DFT results

Ag2HgSnTeSe3 (Cm, No. 8) was studied in r2SCAN+rVV10, where its Se 4p PDOS at E_F (states/eV/Se atom) equals 0.006.
Within r2SCAN meta-GGA, DyCuPb (P63/mmc) is found to have a Dy 5d PDOS at E_F (states/eV/Dy atom) of 0.57, a Cu 3d PDOS at E_F (states/eV/Cu atom) of 0.079, a Pb 6s PDOS at E_F (states/eV/Pb atom) of 0.008 and a Pb 6p PDOS at E_F (states/eV/Pb atom) of 0.14.
Within r2SCAN meta-GGA, Mg2AuAl (P63/mmc, No. 194) is found to have an Au 5d PDOS at E_F (states/eV/Au atom) of 0.060 and an Al 3p PDOS at E_F (states/eV/Al atom) of 0.44.
InBi5 (Cmmm, No. 65) was studied in r2SCAN+rVV10, where its In 5s PDOS at E_F (states/eV/In atom) equals 0.16, its In 5p PDOS at E_F (states/eV/In atom) equals 0.24, its Bi 6s PDOS at E_F (states/eV/Bi atom) equals 0.034 and its Bi 6p PDOS at E_F (states/eV/Bi atom) equals 0.56.
Within r2SCAN meta-GGA, Sc2Cu5Al5 (Pmmm, No. 47) is found to have a Sc 3d PDOS at E_F (states/eV/Sc atom) of 0.72, a Cu 3d PDOS at E_F (states/eV/Cu atom) of 0.077 and an Al 3p PDOS at E_F (states/eV/Al atom) of 0.26.
Ce4SnSe3 (I4/mmm) was studied in r2SCAN+rVV10, where its Ce 5d PDOS at E_F (states/eV/Ce atom) equals 0.56, its Ce 4f PDOS at E_F (states/eV/Ce atom) equals 0.47, its Sn 5s PDOS at E_F (states/eV/Sn atom) equals 0.003, its Sn 5p PDOS at E_F (states/eV/Sn atom) equals 0.16 and its Se 4p PDOS at E_F (states/eV/Se atom) equals 0.034.
Within r2SCAN meta-GGA, HfZr5Ga3 (P63/mcm, No. 193) is found to have a Hf 5d PDOS at E_F (states/eV/Hf atom) of 1.39, a Zr 4d PDOS at E_F (states/eV/Zr atom) of 1.13, a Ga 4s PDOS at E_F (states/eV/Ga atom) of 0.026 and a Ga 4p PDOS at E_F (states/eV/Ga atom) of 0.21.
Cu3Se2 (P-421m) was studied in r2SCAN meta-GGA, where its Cu 3d PDOS at E_F (states/eV/Cu atom) equals 0.57 and its Se 4p PDOS at E_F (states/eV/Se atom) equals 1.00.
TaMnGe (Pnma, No. 62) was studied in r2SCAN meta-GGA, where its Ta 5d PDOS at E_F (states/eV/Ta atom) equals 0.41, its Mn 3d PDOS at E_F (states/eV/Mn atom) equals 0.48, its Ge 4s PDOS at E_F (states/eV/Ge atom) equals 0.005 and its Ge 4p PDOS at E_F (states/eV/Ge atom) equals 0.060.
Within r2SCAN meta-GGA, Y3Pd2Al4 (C2/m, No. 12) is found to have an Y 4d PDOS at E_F (states/eV/Y atom) of 0.51, a Pd 4d PDOS at E_F (states/eV/Pd atom) of 0.12 and an Al 3p PDOS at E_F (states/eV/Al atom) of 0.30.
Within r2SCAN meta-GGA, Sc5Pd6In (Immm, No. 71) is found to have a Sc 3d PDOS at E_F (states/eV/Sc atom) of 0.66, a Pd 4d PDOS at E_F (states/eV/Pd atom) of 0.19, an In 5s PDOS at E_F (states/eV/In atom) of 0.076 and an In 5p PDOS at E_F (states/eV/In atom) of 0.55.
Within r2SCAN meta-GGA, Sr2Pd3In2 (C2/m) is found to have a Sr 4d PDOS at E_F (states/eV/Sr atom) of 0.49, a Pd 4d PDOS at E_F (states/eV/Pd atom) of 0.22, an In 5s PDOS at E_F (states/eV/In atom) of 0.076 and an In 5p PDOS at E_F (states/eV/In atom) of 0.76.
Within r2SCAN meta-GGA, Zr4PdGa (I422) is found to have a Zr 4d PDOS at E_F (states/eV/Zr atom) of 1.20, a Pd 4d PDOS at E_F (states/eV/Pd atom) of 0.24, a Ga 4s PDOS at E_F (states/eV/Ga atom) of 0.028 and a Ga 4p PDOS at E_F (states/eV/Ga atom) of 0.31.
Within r2SCAN meta-GGA, Sr2LaAl9 (R-3m) is found to have a Sr 4d PDOS at E_F (states/eV/Sr atom) of 0.34, a La 5d PDOS at E_F (states/eV/La atom) of 0.83, a La 4f PDOS at E_F (states/eV/La atom) of 0.16 and an Al 3p PDOS at E_F (states/eV/Al atom) of 0.29.
Ba3Pt8Ag (R3m, No. 160) was studied in r2SCAN meta-GGA, where its Ba 5d PDOS at E_F (states/eV/Ba atom) equals 0.33, its Pt 5d PDOS at E_F (states/eV/Pt atom) equals 0.58 and its Ag 4d PDOS at E_F (states/eV/Ag atom) equals 0.023.
Within r2SCAN meta-GGA, Sc4AuGaO (Cmcm, No. 63) is found to have a Sc 3d PDOS at E_F (states/eV/Sc atom) of 0.36, an Au 5d PDOS at E_F (states/eV/Au atom) of 0.028, a Ga 4s PDOS at E_F (states/eV/Ga atom) of 0.004, a Ga 4p PDOS at E_F (states/eV/Ga atom) of 0.18 and an O 2p PDOS at E_F (states/eV/O atom) of 0.012.
Within r2SCAN meta-GGA, Mo2FeNi3 (P63/mmc, No. 194) is found to have a Mo 4d PDOS at E_F (states/eV/Mo atom) of 0.88, a Fe 3d PDOS at E_F (states/eV/Fe atom) of 0.23 and a Ni 3d PDOS at E_F (states/eV/Ni atom) of 0.42.
Within r2SCAN meta-GGA, NiCu6Zn12 (R-3, No. 148) is found to have a Ni 3d PDOS at E_F (states/eV/Ni atom) of 0.59, a Cu 3d PDOS at E_F (states/eV/Cu atom) of 0.076 and a Zn 3d PDOS at E_F (states/eV/Zn atom) of 0.005.
ZnGa5Al4 (I4) was studied in r2SCAN meta-GGA, where its Zn 3d PDOS at E_F (states/eV/Zn atom) equals 0.016, its Ga 4s PDOS at E_F (states/eV/Ga atom) equals 0.071, its Ga 4p PDOS at E_F (states/eV/Ga atom) equals 0.33 and its Al 3p PDOS at E_F (states/eV/Al atom) equals 0.30.
NiPt2 (Pnma, No. 62) was studied in r2SCAN meta-GGA, where its Ni 3d PDOS at E_F (states/eV/Ni atom) equals 1.00 and its Pt 5d PDOS at E_F (states/eV/Pt atom) equals 0.69.
Within r2SCAN meta-GGA, Mg14CuBi (P-6m2) is found to have a Cu 3d PDOS at E_F (states/eV/Cu atom) of 0.076, a Bi 6s PDOS at E_F (states/eV/Bi atom) of 0.013 and a Bi 6p PDOS at E_F (states/eV/Bi atom) of 0.46.
Within r2SCAN meta-GGA, Y5Zn2Ga (I4/mcm, No. 140) is found to have an Y 4d PDOS at E_F (states/eV/Y atom) of 0.82, a Zn 3d PDOS at E_F (states/eV/Zn atom) of 0.010, a Ga 4s PDOS at E_F (states/eV/Ga atom) of 0.012 and a Ga 4p PDOS at E_F (states/eV/Ga atom) of 0.31.
Y2MgPd3Ge4 (P-4m2, No. 115) was studied in r2SCAN meta-GGA, where its Y 4d PDOS at E_F (states/eV/Y atom) equals 0.40, its Pd 4d PDOS at E_F (states/eV/Pd atom) equals 0.20, its Ge 4s PDOS at E_F (states/eV/Ge atom) equals 0.032 and its Ge 4p PDOS at E_F (states/eV/Ge atom) equals 0.36.
YPd3Cu2 (P6/mmm, No. 191) was studied in r2SCAN meta-GGA, where its Y 4d PDOS at E_F (states/eV/Y atom) equals 0.55, its Pd 4d PDOS at E_F (states/eV/Pd atom) equals 0.33 and its Cu 3d PDOS at E_F (states/eV/Cu atom) equals 0.10.
Within r2SCAN meta-GGA, FePt6Ga (P4/mmm, No. 123) is found to have a Fe 3d PDOS at E_F (states/eV/Fe atom) of 0.24, a Pt 5d PDOS at E_F (states/eV/Pt atom) of 0.78, a Ga 4s PDOS at E_F (states/eV/Ga atom) of 0.043 and a Ga 4p PDOS at E_F (states/eV/Ga atom) of 0.13.
Within r2SCAN meta-GGA, PtV3O9 (C2/c, No. 15) is found to have a Pt 5d PDOS at E_F (states/eV/Pt atom) of 0.46, a V 3d PDOS at E_F (states/eV/V atom) of 0.37 and an O 2p PDOS at E_F (states/eV/O atom) of 0.040.
Within r2SCAN meta-GGA, ordered Ti2Ga2.5Al0.5 (P4/m, No. 83) is found to have a Ti 3d PDOS at E_F (states/eV/Ti atom) of 1.05, a Ga 4s PDOS at E_F (states/eV/Ga atom) of 0.021, a Ga 4p PDOS at E_F (states/eV/Ga atom) of 0.14 and an Al 3p PDOS at E_F (states/eV/Al atom) of 0.19.
Within r2SCAN+rVV10, Hf4Co2Bi5 (P2/m, No. 10) is found to have a Hf 5d PDOS at E_F (states/eV/Hf atom) of 0.42, a Co 3d PDOS at E_F (states/eV/Co atom) of 0.47, a Bi 6s PDOS at E_F (states/eV/Bi atom) of 0.023 and a Bi 6p PDOS at E_F (states/eV/Bi atom) of 0.37.
Pd5AuAs2 (Immm, No. 71) was studied in r2SCAN meta-GGA, where its Pd 4d PDOS at E_F (states/eV/Pd atom) equals 0.32, its Au 5d PDOS at E_F (states/eV/Au atom) equals 0.11, its As 4s PDOS at E_F (states/eV/As atom) equals 0.065 and its As 4p PDOS at E_F (states/eV/As atom) equals 0.51.
Within r2SCAN meta-GGA, ScHf4In (Cmmm, No. 65) is found to have a Sc 3d PDOS at E_F (states/eV/Sc atom) of 1.21, a Hf 5d PDOS at E_F (states/eV/Hf atom) of 0.75, an In 5s PDOS at E_F (states/eV/In atom) of 0.013 and an In 5p PDOS at E_F (states/eV/In atom) of 0.36.
Within r2SCAN+rVV10, La8Bi5As (I-4) is found to have a La 5d PDOS at E_F (states/eV/La atom) of 1.31, a La 4f PDOS at E_F (states/eV/La atom) of 0.10, a Bi 6s PDOS at E_F (states/eV/Bi atom) of 0.008, a Bi 6p PDOS at E_F (states/eV/Bi atom) of 0.11, an As 4s PDOS at E_F (states/eV/As atom) of 0.008 and an As 4p PDOS at E_F (states/eV/As atom) of 0.095.
Y2RhPt (Amm2, No. 38) was studied in r2SCAN meta-GGA, where its Y 4d PDOS at E_F (states/eV/Y atom) equals 0.55, its Rh 4d PDOS at E_F (states/eV/Rh atom) equals 0.24 and its Pt 5d PDOS at E_F (states/eV/Pt atom) equals 0.13.